PET-MAD-S 1.6 (machine-learned potential) gives Y at the Zr position (YZr) in rhombohedral Be$_{17}$Zr$_2$ (space group R-3m, rhombohedral) (1 in 4) an energy of substitution of 1.00 eV.

r²SCAN+SOC predicts that p-type conduction in orthorhombic BaCu$_3$InS$_4$ (space group Ama2, orthorhombic) (remark: The undoped crystal's own electrons and holes change the coefficient by 10 μV/K or more up to 10¹⁸ per cm³ at 900 K, and the second set's often at heavier doping and lower temperature too. Those values hang on the gap, and on giving electrons and holes the same relaxation time. r2SCAN usually makes a gap too narrow. HSE06 gives these bands a gap of 2.03 eV) has a thermoelectric power at 600 K and a carrier density of 1e+18 cm⁻³ of 687 μV/K, a thermoelectric power at 600 K and a carrier density of 1e+19 cm⁻³ of 489 μV/K, a thermoelectric power at 600 K and a carrier density of 1e+20 cm⁻³ of 293 μV/K and a thermoelectric power at 600 K and a carrier density of 1e+21 cm⁻³ of 107 μV/K.

HSE06 predicts that tetragonal Zr$_2$PdSi$_2$ (space group P4/mbm, tetragonal) (remark: doubtful: it includes the strain energy of another functional's geometry) has a ΔE$_f$ of -1.05 eV atom⁻¹.

r2SCAN gives Sc5Pd4Al (space group P4/mmm) a stiffness coefficient c$_{11}$ of 156 GPa, a stiffness coefficient c$_{12}$ of 85.1 GPa, a stiffness coefficient c$_{13}$ of 88.8 GPa, a stiffness coefficient c$_{33}$ of 146 GPa, a stiffness coefficient c$_{44}$ of 49.0 GPa and a stiffness coefficient c$_{66}$ of 54.2 GPa.

r²SCAN+U gives the (110) facet of monoclinic Zn$_2$MnTa$_2$O$_8$ (space group C2/c, monoclinic) (outermost layer Zn (out of ZnO), subsurface O, O (out of ZnO) and Mn) an E$_{CBM}$ − E$_{SS}$ (lowest unoccupied surface state) of 0.70 eV and an isotropic part of the surface stress tensor (positive for tension) of 0.6 N/m.

rev-vdW-DF2 gives rhombohedral zinc difluoride (space group R-3m, rhombohedral) (remark: without LO-TO splitting) a maximum zone-center phonon frequency (no LO-TO splitting) of 377 cm-1. Experiment gives ZnF2 (rutile, P42/mnm) a highest zone-centre phonon of 522 cm⁻¹ (single crystal, B2g, Raman).

r2SCAN predicts that Sc2Os5B4 (space group Pbam) has an unscreened plasma energy of the conduction electrons of 1.62 eV, a minimum unscreened plasma energy over polarizations of 1.17 eV, an onset of interband transitions of 0.33 eV, a solar energy absorption of an opaque layer of 51 %, a visible light transmittance of a 10 nm film of 19 % and a hyperbolic spectral bandwidth Δ(ħω) of 0.00 eV.

r2SCAN gives hexagonal Mg$_3$RuPd$_2$In$_3$ (space group P-62m, hexagonal) a ruthenium 4d occupation number per atom of 7.7, a normalized first moment of the occupied Ru 4d projected density of states about E$_F$ of -1.71 eV, a palladium 4d occupation number per atom of 9.5, a normalized first moment of the occupied Pd 4d projected density of states about E$_F$ of -2.99 eV, an indium 5s occupation number per atom of 1.3 and a normalized first moment of the occupied In 5s projected density of states about E$_F$ of -5.87 eV.

r²SCAN+rVV10 gives monoclinic LiTlZrSe$_3$ (space group P2$_1$/m, monoclinic) a ΔE$_f$ of -1.25 eV atom⁻¹.

LDA gives tetragonal aluminium phosphide (space group P4$_2$/mnm, tetragonal) a ΔE relative to the ZB phase of 75.16 meV/atom.

r2SCAN gives rhombohedral MnCoNi$_5$Al$_3$ (space group R3m, rhombohedral) a ΔE$_f$ of -0.45 eV atom⁻¹.

PBEsol predicts that rhombohedral CuAlF$_6$ (space group R-3, rhombohedral) has a lowest optical phonon frequency at Γ (imaginary shown as negative) of 148.4 cm-1.

PBEsol gives B at the Ge position (BGe) in tetragonal Sr$_3$GeO$_5$ (space group I4/mcm, tetragonal) (1 in 4) a net spin magnetic moment per cell of 1 μ_B and a maximum spin magnetic moment on a single atom of 0.154 μ_B.

r²SCAN+rVV10 gives tetragonal TiTaCd$_2$ (space group P4/mmm, tetragonal) a cell volume per atom of 18.4 Å^3/atom.

r²SCAN+rVV10 gives K2HfTeSe2 (space group Cmcm) a VBM-referenced center of mass of the occupied Te 5p partial DOS of -1.34 eV, a selenium 4p occupation number per atom of 4.8 and a VBM-referenced center of mass of the occupied Se 4p partial DOS of -2.46 eV.

PBEsol predicts that orthorhombic W$_2$MnB$_4$ (space group Immm, orthorhombic) has a magnetic moment of 0.25 μB/atom.